{"formula": "WS2 doped to 10^20.4 cm⁻³ with tantalum, grown at 600 °C in 10^−3.5 bar of hydrogen with the anion chemical potential a fraction 0.3 of the way from the anion-poor to the anion-rich limit, and subsequently annealed at 425 °C", "xc": "VASP (PBEsol with hybrid band edges)", "remark": "hydrogen from H2 or its compound with the anion, whichever gives it the lower chemical potential; an upper limit", "log10 of the compensating charge concentration in cm⁻³": 12}
{"formula": "Si, doped with 10^17.25 cm⁻³ Ga, grown at 1200 °C", "xc": "Our DFT code (r2SCAN)", "remark": "an upper limit", "log10 of the compensating charge concentration in cm⁻³": 12}
{"formula": "GaAs containing 10^17 Zn atoms/cm³, grown at 800 °C and anion richness 0 (0 = anion-poor, 1 = anion-rich)", "xc": "Our DFT code (r2SCAN)", "remark": "an upper limit", "log10 of the compensating charge concentration in cm⁻³": 12}